Simulation summary

tetragonal S1 Si1 Y2 (#141) | HISS | conventional cell volume (Z = 4): 371.2 Å³ | volume per atom: 23.20 Å³
SrCaHf2O6 (Imm2) | PBE+U | conventional cell volume: 271.6 Å³ | number of atoms in the cell: 20
tetragonal As4 Ga5 Sb1 (#119) | GFN1-xTB (tight binding) | conventional cell volume: 501.0 Å³ | number of formula units Z: 2
BiInTe (Pnma) | r2SCAN+rVV10 | conventional cell volume: 414.6 Å³ | number of atoms in the cell: 12
trigonal Ge1 S3 Tl1 (#162) | rev-vdW-DF2 | conventional cell volume (10 atoms): 234.5 Å³
tetragonal Co4 Cr4 Ga7 (#139) | GGA-PBE | conventional cell volume: 841.2 Å³ | number of atoms in the cell: 60
cubic Mg3 Sb2 (#224) | GGA-PBEsol | conventional cell volume: 287.1 Å³ | number of atoms in the cell: 10
monoclinic Cd1 I1 O2 Sb1 (#11) | r²SCAN | conventional cell volume (10 atoms): 210.6 Å³
hexagonal Al1 Hf1 Ti6 (#187) | TM | conventional cell volume: 140.0 Å³ | number of formula units Z: 1 | volume per atom: 17.50 Å³
tetragonal Cd1 Fe2 Se4 (#82) | r2SCAN+rVV10 | conventional cell volume (Z = 2): 349.3 Å³
rhombohedral Lu3 N1 S3 (#161) | r²SCAN | conventional cell volume (hexagonal axes, 42 atoms): 804.3 Å³
monoclinic Bi2 Cl1 In1 Se4 (#12) | r2SCAN+rVV10 | conventional cell volume: 418.4 Å³ | number of atoms in the cell: 16
Hf2SnC MAX phase (#194) | r²SCAN | conventional cell volume (Z = 2): 138.5 Å³ | volume per atom: 17.31 Å³
monoclinic Ba1 In8 Ir2 Rh4 Sr1 (#10) | PET-OMat-S (machine-learned potential) | conventional cell volume: 361.0 Å³ | number of formula units Z: 1
rhombohedral Ge23 N32 Pd1 (#166) | r2SCANh | conventional cell volume (hexagonal axes, 168 atoms): 1651 Å³ | volume per atom: 9.830 Å³
tetragonal Ca1 O4 Sr1 V1 (#107) | r2SCAN+U | conventional cell volume: 178.8 Å³ | number of formula units Z: 2